First-principles data

Crystal & Space group & Functional & Electronic density of states at the Fermi level N(EF) [per eV per atom] \\
\hline
hcp Au & P63/mmc & r2SCAN meta-GGA & 0.28 \\
Ba₄AlBi₄ & P4₂/nmc & r2SCAN+rVV10 & 0.60 \\
La₃Ir₃Sb₄ & I4̄3d & r2SCAN meta-GGA & 0.70 \\
Pt₆ZnGa₈ & R3̄ & r2SCAN meta-GGA & 0.22 \\
V₄Al₂₃ & P6₃/mmc & r2SCAN meta-GGA & 0.40 \\
NaAg₂ & Fd3̄m & r2SCAN meta-GGA & 0.27 \\
CaIrSn & P4/nmm & r2SCAN meta-GGA & 0.46 \\
Ni₆Sb₂P & P6̄2m & r2SCAN meta-GGA & 0.67 \\
Ba₈AgAu₂N & Cmmm & r2SCAN meta-GGA & 0.87 \\
Mn₂Rh₃Ir₃ & Pmmm & r2SCAN meta-GGA & 0.94 \\
CrNiAl2 & P4/mmm & r2SCAN meta-GGA & 0.40 \\
Hf₂MnPd & Fm3̄m & r2SCAN meta-GGA & 0.93 \\
ZrGa₂Al₆ & C2/m & r2SCAN meta-GGA & 0.34 \\
Ti₅AgZn₆ & Immm & r2SCAN meta-GGA & 0.53 \\
NiPdGe & P6̄2m & r2SCAN meta-GGA & 0.26 \\
FeCo₇ & P4/mmm & r2SCAN meta-GGA & 0.54 \\
ZrTaAl₄ & F4̄3m & r2SCAN meta-GGA & 0.37 \\
CrAu14In & Amm2 & r2SCAN meta-GGA & 0.30 \\
Mg3AgIn12 & P4/mmm & r2SCAN meta-GGA & 0.40 \\
Rb2NiBr4Cl2 & I4/mmm & r2SCAN+U+rVV10 & 0.31 \\
MnSbS₂ & R3̄m & r2SCAN meta-GGA & 0.47 \\
Ti₃Mo₂Zn & Cmmm & r2SCAN meta-GGA & 0.83 \\
Ba₂TbReO₆ & Fm3̄m & r2SCAN meta-GGA & 0.41 \\
V2WGe6 & C222 & r2SCAN meta-GGA & 0.25 \\